Computed values

A sheet of Mo4STe7 (Pm) (2 layers) was studied in PBE+D3(BJ), where its energy of cleavage equals 0.59 J/m².